We ran r2SCAN + SOC on K2YSbSe4 (space group P2/m, No. 10) and found that its valence-band spin splitting is 0.00 meV, its valence-band spin-splitting strength α_v is 0.00 eV Å, its SOC-induced conduction-band spin splitting is 0.00 meV and its coefficient α of the linear-in-k spin splitting in the conduction band is 0.00 eV Å.
We ran DFT-r2SCAN on Ca3MgU2N6 (space group C2/m, No. 12) and found that its electron DOS mass m_de is 1.3 m_0, its electron effective density of states (Nc) at 300 K is 3.6e+19 per cm³, its energy separation to the next conduction band of the same spin is 0.15 eV, its density-of-states mass m_d* for holes is 19 m_0, its valence band effective density of states N_v at 300 K is 2.1e+21 per cm³ and its E(VB) − E(VB−1) in the spin channel of the valence-band maximum is 0.09 eV.
We ran r2SCAN+rVV10 on KHI (space group R3m) and found that its enthalpy of formation is -1.12 eV atom⁻¹.
We ran r2SCAN shifted to the HSE06 gap on KCeF5 (space group Immm, No. 71) and found that its refractive index extrapolated to infinite wavelength is 1.41, its electronic part of the relative permittivity (ε_el) is 1.99, its optical constant n at 589 nm is 1.42, its birefringence in the long-wavelength limit is 0.077, its optical birefringence at 589 nm is 0.083 and its Abbe number is 45.
When Co2Ag3Ru3 (space group Amm2, No. 38) is calculated with HSE03, the DOS within ~0.2 eV of E_F is 0.455 states/eV per atom, the spin polarisation near the Fermi level is -21.59 % and the largest local spin magnetic moment μ_spin is 2.184 μB.
We ran vdW-DF-cx on caesium manganese bromide (space group P63/mmc, No. 194) and found that its length of lattice vector a is 7.547 Å and its cell length c is 6.341 Å. In experiments on it, a = 7.618 Å (CsNiCl3 type).
When Ta3Nb2Au2 (space group P-1) is calculated with DFT-r2SCAN, the colour parameter L* is 83, the a* is 0.00, the b* is 6 and the chroma C* is 6.
We ran DFT-r2SCAN on Nb4CAs2 (space group Pbam, No. 55) and found that its colour parameter L* is 78, its a* is -1, its b* is 4 and its chroma C* is 4.